Computed values

Y2TiPt4Si3 (P-4m2, no. 115); r²SCAN; mean Bader charge (Y) 1.81 e; mean Bader charge (Ti) 1.46 e; mean Bader charge (Pt) -1.74 e; mean Bader charge (Si) 0.63 e
C6H12BO4N2Br (P1, no. 1); r²SCAN+rVV10; mean Bader charge (C) 0.67 e; mean Bader charge (H) 0.20 e; mean Bader charge (B) 2.42 e; mean Bader charge (O) -1.35 e; mean Bader charge (N) -1.36 e; mean Bader charge (Br) -0.74 e
holmium oxysulfide (Ho2O2S) (P-3m1, no. 164); r²SCAN; mean Bader charge (Ho) 2.11 e; mean Bader charge (O) -1.41 e; mean Bader charge (S) -1.40 e
Ce2IrIn8 (P4/mmm, no. 123); r²SCAN; mean Bader charge (Ce) 1.22 e; mean Bader charge (Ir) -1.37 e; mean Bader charge (In) -0.13 e
Pd8ZnP2 (C2/m, no. 12); r²SCAN; mean Bader charge (Pd) -0.09 e; mean Bader charge (Zn) 0.51 e; mean Bader charge (P) 0.10 e
RbH3P2O6 (P-1, no. 2); r²SCAN; mean Bader charge (Rb) 0.92 e; mean Bader charge (H) 0.67 e; mean Bader charge (P) 3.04 e; mean Bader charge (O) -1.50 e
PdPtGa (Pnma, no. 62); r²SCAN; mean Bader charge (Pd) -0.18 e; mean Bader charge (Pt) -0.65 e; mean Bader charge (Ga) 0.82 e
CuAg4Ga2 (Cmmm, no. 65); r²SCAN; mean Bader charge (Cu) -0.10 e; mean Bader charge (Ag) -0.10 e; mean Bader charge (Ga) 0.26 e
Ca3Al (Pnma, no. 62); r²SCAN; mean Bader charge (Ca) 1.14 e; mean Bader charge (Al) -3.41 e
NiRhCuSn (F-43m); r²SCAN; mean Bader charge (Ni) -0.11 e; mean Bader charge (Rh) -0.66 e; mean Bader charge (Cu) 0.13 e; mean Bader charge (Sn) 0.64 e
C2H10BGa (P212121); r²SCAN+rVV10; mean Bader charge (Ga) 1.34 e; mean Bader charge (B) 1.80 e; mean Bader charge (C) -0.45 e; mean Bader charge (H) -0.22 e
CsZnAmTe3 (Cmcm, no. 63); r²SCAN+rVV10; mean Bader charge (Cs) 0.78 e; mean Bader charge (Zn) 0.53 e; mean Bader charge (Am) 1.48 e; mean Bader charge (Te) -0.93 e
BaFeCoAs2 (I-4m2); r²SCAN; mean Bader charge (Ba) 1.32 e; mean Bader charge (Fe) 0.57 e; mean Bader charge (Co) 0.22 e; mean Bader charge (As) -1.05 e
fluorite-type strontium chloride; r²SCAN+rVV10; mean Bader charge (Sr) 1.65 e; mean Bader charge (Cl) -0.83 e
Sr6As2NS (P2_1/c, no. 14); r²SCAN+rVV10; mean Bader charge (Sr) 1.34 e; mean Bader charge (As) -2.17 e; mean Bader charge (N) -2.05 e; mean Bader charge (S) -1.64 e
C6H16Br4N2Pb (P2_1/c, no. 14); r²SCAN+rVV10; mean Bader charge (N) -1.14 e; mean Bader charge (H) 0.22 e; mean Bader charge (Pb) 1.19 e; mean Bader charge (C) 0.04 e; mean Bader charge (Br) -0.68 e